DFT results

Within r²SCAN, V4AlC3 MAX phase (space group P63/mmc) is found to have a mean on site force constant (V) of 284 N/m, a mean on site force constant (Al) of 120 N/m and a mean on site force constant (C) of 299 N/m.
Within r²SCAN, zinc silicofluoride (ZnSiF6) (space group R-3) is found to have a mean on site force constant (Zn) of 169 N/m, a mean on site force constant (Si) of 617 N/m and a mean on site force constant (F) of 190 N/m.
willemite-type zinc germanate was studied in r²SCAN, where its mean on site force constant (Zn) equals 188 N/m, its mean on site force constant (Ge) equals 586 N/m and its mean on site force constant (O) equals 264 N/m.
C18H14CuN8 (space group P-1) was studied in r2SCAN+rVV10, where its mean on site force constant (Cu) equals 181 N/m, its mean on site force constant (C) equals 835 N/m, its mean on site force constant (N) equals 630 N/m and its mean on site force constant (H) equals 229 N/m.
Within r²SCAN, astrakhanite-type Na2Cd(SO4)2·4H2O is found to have a mean on site force constant (Na) of 47 N/m, a mean on site force constant (Cd) of 155 N/m, a mean on site force constant (H) of 260 N/m, a mean on site force constant (S) of 1227 N/m and a mean on site force constant (O) of 420 N/m.
ordered AlSb0.75As0.25 (space group P-43m) was studied in r2SCAN+rVV10, where its mean on site force constant (Al) equals 138 N/m, its mean on site force constant (Sb) equals 155 N/m and its mean on site force constant (As) equals 149 N/m.
CuAuF6 (space group R-3) was studied in r²SCAN, where its mean on site force constant (Cu) equals 310 N/m, its mean on site force constant (Au) equals 465 N/m and its mean on site force constant (F) equals 106 N/m.
SrAu3Ge (space group P4/nmm) was studied in r²SCAN, where its mean on site force constant (Sr) equals 47 N/m, its mean on site force constant (Au) equals 80 N/m and its mean on site force constant (Ge) equals 131 N/m.
Within r2SCAN+rVV10, PtSnF6 (space group C2/m) is found to have a mean on site force constant (Pt) of 412 N/m, a mean on site force constant (Sn) of 544 N/m and a mean on site force constant (F) of 163 N/m.
BaGd2Sc2O7 (space group P42/mnm) was studied in r²SCAN, where its mean on site force constant (Ba) equals 105 N/m, its mean on site force constant (Gd) equals 211 N/m, its mean on site force constant (Sc) equals 285 N/m and its mean on site force constant (O) equals 156 N/m.
Fe15Co (space group Pm-3m) was studied in r²SCAN, where its mean on site force constant (Fe) equals 171 N/m and its mean on site force constant (Co) equals 183 N/m.
Ca6PdO8 (space group Fm-3m) was studied in r²SCAN, where its mean on site force constant (Ca) equals 151 N/m, its mean on site force constant (Pd) equals 478 N/m and its mean on site force constant (O) equals 149 N/m.